Calculated properties

the study of a defect (r2SCAN+rVV10, along one configuration coordinate) predicts that the Ag_Hg defect in alpha-HgS has a full width at half maximum of the defect emission at 300 K of 0.32 eV and a total Huang-Rhys (HR) factor of the defect centre of 18.7. the study of a defect (r2SCAN+rVV10, along one configuration coordinate) predicts that the Ag_Mg defect in MgC20N2F28 (space group P-1, no. 2) has a full width at half maximum of the defect emission at 300 K of 0.40 eV and a total Huang-Rhys (HR) factor of the defect centre of 2.2. the study of a defect (r2SCAN+rVV10, along one configuration coordinate) predicts that the Tl_Mg defect in MgCdSe2 (space group P-4m2, no. 115) has a full width at half maximum of the defect emission at 300 K of 0.40 eV and a total Huang-Rhys (HR) factor of the defect centre of 27.9. the study of a defect (r2SCAN, along one configuration coordinate) predicts that a substitutional vanadium impurity at the Ag site in chalcopyrite AgInS2 (space group I-42d, no. 122) has a full width at half maximum of the defect emission at 300 K of 0.32 eV and a total Huang-Rhys (HR) factor of the defect centre of 12.5.